Formula  Space group  Theory  Volume per atom [Å3/atom]
CdSn3Se4  P4/mmm  PET-OMat-S (machine-learned potential)  26.8